First-principles data

When PdAu$_{6}$Ga (space group I4/mmm, tetragonal) is calculated with DFT-LDA, the DOS within ~0.2 eV of E$_{F}$ is 0.309 states/eV per atom.
When MnCdSe$_{2}$ (space group R-3m, rhombohedral) (on the lattice of MnHgSe2) is calculated with AM05, the DOS within ~0.2 eV of E$_{F}$ is 0.522 states/eV per atom, the mean carrier speed at the Fermi energy is 3.816 10⁵ m/s, the spin polarisation near the Fermi level is -29.40 % and the largest single-site spin moment (m$_{max}$) is 2.658 Bohr magnetons.
We ran SCAN on VPt (space group P4/mmm, tetragonal) (+4.5% biaxial strain in the (100) plane) and found that its DOS within ~0.2 eV of E$_{F}$ is 0.651 states/eV per atom, its mean carrier speed at the Fermi energy is 4.789 10⁵ m/s, its E(ε) − E(0) is 101.2 meV/atom and its mean in-plane stress σ$_{∥}$ (positive = tensile) is 25.05 GPa.
When a film with its surfaces parallel to the (100) planes of MoFePtNi (about 7 Å thick, with Ru for the outermost Fe) is calculated with optB86b-vdW (remark: doubtful), the DOS within ~0.2 eV of E$_{F}$ is 1.148 states/eV per atom, the spin polarisation near the Fermi level is -9.40 % and the largest single-site spin moment (m$_{max}$) is 1.970 Bohr magnetons.